Co1 Ga1 U1 (P-62m, #189) was studied in r²SCAN (remark: doubtful), where its volume of the unit cell (9 atoms) equals 149.7 Å³.
Cr1 O7 Re1 Sr3 (I4mm, #107) was studied in PBE+U, where its unit cell volume (24 atoms) equals 324.0 Å³.
Within MACE-MPA-0 (machine-learned potential), Mg6 O8 W1 (Fm-3m, #225) is found to have a unit cell volume of 642.1 Å³ and a number of formula units Z of 4.
Within DFT-LDA, 2H-WTe2 is found to have a unit cell volume of 143.2 Å³ and a number of atoms in the cell of 6.
Within vdW-DF3-opt2, Li2In2GeS6 (Cc) is found to have a unit cell volume (44 atoms) of 983.8 Å³ and a volume per atom of 22.36 Å³.
Within OFR2, S1 Se1 Si4 Te2 Zr4 (I4mm, #107) is found to have a cell volume of 472.1 Å³ and a number of formula units Z of 2.
Al1 Ge1 La1 (I41md, #109) was studied in PET-OMAD-S (machine-learned potential), where its unit cell volume (12 atoms) equals 275.0 Å³ and its volume per atom equals 22.92 Å³.
Pt1 Ti3 (Pm-3n, #223) was studied in r²SCAN, where its cell volume V equals 126.9 Å³, its number of atoms in the cell equals 8 and its volume per atom equals 15.87 Å³.
Cu1 Ir2 Mo1 (P4/mmm, #123) was studied in HSEsol, where its cell volume equals 54.04 Å³, its number of formula units Z equals 1 and its volume per atom equals 13.51 Å³.
Within GGA-PBEsol, Cd1 Cu2 S4 Si1 (Ama2, #40) is found to have a cell volume V (Z = 4) of 618.6 Å³.
Within r²SCAN+rVV10, CdPoO3 (Pnma) is found to have a unit cell volume (Z = 4) of 281.6 Å³ and a volume per atom of 14.08 Å³.
Al1 Li1 O6 Pb2 (R3, #146) was studied in GGA-PBEsol, where its cell volume (hexagonal axes, Z = 3) equals 343.9 Å³.
S4 Se6 Sn4 Zr1 (P3m1, #156) was studied in r²SCAN+D3(BJ), where its unit cell volume (Z = 1) equals 372.8 Å³ and its volume per atom equals 24.85 Å³.
LaZr2Ni (P4/mmm) was studied in r²SCAN+rVV10, where its cell volume (Z = 1) equals 86.40 Å³.
Within r²SCAN, Gd1 Ir5 (P6/mmm, #191) is found to have a volume of the conventional unit cell of 103.7 Å³, a number of atoms in the cell of 6 and a volume per atom of 17.28 Å³.
Al1 Cs1 Se3 (Cc, #9) was studied in GGA-PBEsol, where its volume of the unit cell (Z = 4) equals 642.5 Å³.
baddeleyite-type TaNO was studied in MACE-MPA-0 (machine-learned potential), where its cell volume V (12 atoms) equals 130.4 Å³.
YNb3O6 (P-62m) was studied in r²SCAN, where its volume of the unit cell equals 127.8 Å³ and its number of formula units Z equals 1.
Within r²SCAN, Ag2Al2S2TeSe (P1) is found to have a conventional cell volume of 193.2 Å³ and a number of atoms in the cell of 8.
Sc6In2BN (P4/mmm) was studied in r²SCAN, where its volume of the unit cell equals 191.1 Å³ and its number of formula units Z equals 1.
YAuPb (F-43m) was studied in PET-OMAD-S (machine-learned potential), where its cell volume equals 305.8 Å³ and its number of formula units Z equals 4.
Within GGA-PBE, CdZnS2 (P3m1) is found to have a volume of the conventional unit cell (4 atoms) of 91.77 Å³.
As1 Ga1 (P63/mmc, #194) was studied in MACE-MPA-0 (machine-learned potential), where its conventional cell volume equals 78.01 Å³ and its number of atoms in the cell equals 4.
Mo1 V11 (Immm, #71) was studied in SevenNet-l3i5 (machine-learned potential), where its unit cell volume (24 atoms) equals 327.4 Å³ and its volume per atom equals 13.64 Å³.